Cd1 Hg1 I4 (P4̄m2) was studied in LDA, where its unit cell volume equals 230.2 Å³ and its number of atoms in the cell equals 6.

Within vdW-DF-cx, Ge2BiSbS5 (R3m) is found to have a unit cell volume (hexagonal axes) of 630.8 Å³ and a number of formula units Z of 3.

Ag1 Cs3 I2 Mg1 Se2 (I4̄m2) was studied in r2SCAN, where its unit cell volume equals 667.3 Å³ and its number of atoms in the cell equals 18.

Ca1 Ge4 O9 (C2) was studied in r2SCAN, where its cell volume V (Z = 2) equals 339.3 Å³.

Au4Ge (I4/m) was studied in HSE06, where its unit cell volume (10 atoms) equals 176.6 Å³.

Pb2 Se1 Te1 (R3m) was studied in PBEsol, where its cell volume (hexagonal axes) equals 477.8 Å³, its number of atoms in the cell equals 12 and its volume per atom equals 39.82 Å³.

Within r2SCAN, Al3 As2 Ga1 P2 (Amm2) is found to have a cell volume V (16 atoms) of 345.5 Å³.

Within r²SCAN+U, Br6 Hf1 V1 (P3̄1m) is found to have a cell volume V (Z = 1) of 262.5 Å³ and a volume per atom of 32.81 Å³.